Simulation summary

We ran HSE on TaZnCaN3 (Cc) and found that its cell volume V (Z = 4) is 348.5 Å³ and its volume per atom is 14.52 Å³.
When Ni6CuAl (P4/mmm) is calculated with r²SCAN, the cell volume V is 86.80 Å³ and the number of atoms in the cell is 8.